DFT results

According to PET-MAD-S 1.6 (machine-learned potential), Sn3Si4 (R-3m) has a mean atomic volume of 26.2 Å^3/atom.
According to r²SCAN+rVV10, ordered PtSe0.5S0.5 (P42/mcm) has an E_form of -0.41 eV per atom.